{"compound": "triclinic WMoRuNi", "space_group": "P-1, triclinic", "method": "PET-OMat-S (machine-learned potential)", "conventional cell volume (4 atoms) [Å³]": 56.17, "volume per atom [Å³]": 14.04}
{"compound": "hexagonal MgGa2", "space_group": "P63/mmc, hexagonal", "method": "DFT (r2SCAN)", "conventional cell volume [Å³]": 110.2, "number of atoms in the cell": 6, "volume per atom [Å³]": 18.37}
{"compound": "hexagonal scandium selenite (Sc2(SeO3)3)", "space_group": "P63/m, hexagonal", "method": "DFT (r2SCAN)", "conventional cell volume [Å³]": 445.2, "number of formula units Z": 2, "volume per atom [Å³]": 15.90}
{"compound": "rhombohedral Au4InBi", "space_group": "R3, rhombohedral", "method": "WC", "conventional cell volume (hexagonal axes) [Å³]": 365.4, "number of atoms in the cell": 18}
{"compound": "orthorhombic iodine pentafluoride (IF5)", "space_group": "Cmc21, orthorhombic", "method": "HSE06+D3", "conventional cell volume [Å³]": 407.5, "number of formula units Z": 4}
{"compound": "tetragonal NdMn9Si2", "space_group": "I41/amd, tetragonal", "method": "DFT (PBE)", "conventional cell volume [Å³]": 618.2, "number of formula units Z": 4, "volume per atom [Å³]": 12.88}
{"compound": "orthorhombic germanium monosulfide (GeS)", "space_group": "Amm2, orthorhombic", "method": "rev-vdW-DF2", "conventional cell volume (12 atoms) [Å³]": 256.0}
{"compound": "orthorhombic germanium diselenide (GeSe2)", "space_group": "Pna21, orthorhombic", "method": "r²SCAN+D4", "conventional cell volume [Å³]": 324.5, "number of atoms in the cell": 12}
{"compound": "rhombohedral YSc2Ga2N5", "space_group": "R3m, rhombohedral", "method": "DFT (PBEsol)", "conventional cell volume (hexagonal axes) [Å³]": 332.1, "number of atoms in the cell": 30}
{"compound": "tetragonal CoCu3Ni4", "space_group": "P4/mmm, tetragonal", "method": "PET-OMat-S (machine-learned potential)", "conventional cell volume [Å³]": 88.78, "number of atoms in the cell": 8, "volume per atom [Å³]": 11.10}
{"compound": "trigonal SnSc4Te7", "space_group": "P-3m1, trigonal", "method": "rVV10", "conventional cell volume (Z = 1) [Å³]": 374.7}
{"compound": "LaCo2Ga", "space_group": "R-3m", "method": "AM05", "conventional cell volume (hexagonal axes, Z = 3) [Å³]": 212.3}